- Ta5Nb2 (R-3m): PBEsol+DMFT largest paramagnetic-state d-shell local moment at long times 0.119 Bohr magnetons, largest unscreened (instantaneous) d-shell local moment 1.734 Bohr magnetons, quasiparticle mass renormalization 1.034